Computed values

* PdAuAgCu (No. 99): DFT (r2SCAN) intrinsic resistivity at 300 K 2.3 uOhm cm
* LaBiO3 (No. 14), (010) slab, 6.3 Å film: DFT (r2SCAN) VBM depth below vacuum 5.07 eV
* yttrium oxyfluoride (No. 14), holes: r²SCAN + SOC Seebeck coefficient at 900 K and a carrier concentration of 1e+18 cm⁻³ 862 μV/K, Seebeck coefficient at 900 K and a carrier concentration of 1e+19 cm⁻³ 663 μV/K, Seebeck coefficient at 900 K and a carrier concentration of 1e+20 cm⁻³ 465 μV/K, Seebeck coefficient at 900 K and a carrier concentration of 1e+21 cm⁻³ 266 μV/K
* Cu2InGaTe4 (No. 82): DFT (r2SCAN) cell volume per atom 28.8 Å3/atom
* Zr2Mo3Ni (No. 166): r²SCAN+rVV10 E_form -0.13 eV per atom
* VRhIr2 (Ama2): DFT (r2SCAN) net magnetization 0.00 μB per atom
* V4W4Mo3 (C2/m): DFT (r2SCAN) N(EF) 0.52 per eV per atom
* Al2Se3S2 (No. 8), on the lattice of Ga2Se3S2: DFT (PBEsol) B0 25 GPa